Formula  Space group  Functional  Remark  Result  expt.
Ag2WO4  Pnnm  DFT-r2SCAN  -  energy above hull (E_hull) 0.0 meV per atom; crystal binding energy relative to isolated atoms 4.99 eV per atom; calculated density 8.12 g/cc; formation energy with SOC -1.400 eV per atom  Ag2WO4 (high-temperature, Pnn2): density = 7.88 g/cm³; Ag2WO4 (phase not stated): formation enthalpy = -221.2 kcal/mol (298 K)
PtRu2O6  P-3m1  DFT-r2SCAN  -  energy above hull (E_hull) 95 meV per atom; crystal binding energy relative to isolated atoms 4.85 eV per atom; calculated density 8.25 g/cc; formation energy with SOC -0.933 eV per atom  -
Rb2RaO2  P21/c  r2SCAN+rVV10  -  energy above hull (E_hull) 42 meV per atom; crystal binding energy relative to isolated atoms 3.48 eV per atom; calculated density 5.51 g/cc; formation energy with SOC -1.679 eV per atom  -
AgP2HS6  C2/c  DFT-r2SCAN  -  energy above hull (E_hull) 60 meV per atom; crystal binding energy relative to isolated atoms 3.14 eV per atom; calculated density 2.86 g/cc  -
CaAl2S4  Pnma  DFT-r2SCAN  -  energy above hull (E_hull) 29 meV per atom; crystal binding energy relative to isolated atoms 4.62 eV per atom; calculated density 2.45 g/cc  -
MnSb2O4  P42/mbc  r2SCAN+U  -  energy above hull (E_hull) 0.0 meV per atom; calculated density 5.22 g/cc; formation energy with SOC -1.662 eV per atom  density = 5.31 g/cm³ (Pb3O4 type, X-ray density)
TlAgGa2Cl8  R-3  r2SCAN+rVV10  -  energy above hull (E_hull) 0.0 meV per atom; crystal binding energy relative to isolated atoms 3.14 eV per atom; calculated density 3.99 g/cc; formation energy with SOC -1.281 eV per atom  -
NaAgSnSe3  P21/m  r2SCAN+rVV10  -  energy above hull (E_hull) 41 meV per atom; crystal binding energy relative to isolated atoms 3.22 eV per atom; calculated density 5.41 g/cc; formation energy with SOC -0.573 eV per atom  -
Cs2TlPu3O12  C2/m  r2SCAN+U  -  energy above hull (E_hull) 44 meV per atom; calculated density 7.12 g/cc  -
Ba4GeAt4  C2/m  r2SCAN+rVV10  -  energy above hull (E_hull) 9 meV per atom; calculated density 5.59 g/cc; formation energy with SOC -1.374 eV per atom  -
Tl2TmNpSe4  P2/m  r2SCAN+rVV10  4f levels left out  energy above hull (E_hull) 7 meV per atom; calculated density 8.13 g/cc; total magnetic moment without the 4f contribution 0.00 μB per formula unit  -
ordered Cs0.5Rb0.5AgI2  I222  r2SCAN+rVV10  -  energy above hull (E_hull) 65 meV per atom; crystal binding energy relative to isolated atoms 2.68 eV per atom; calculated density 4.68 g/cc; formation energy with SOC -0.947 eV per atom  -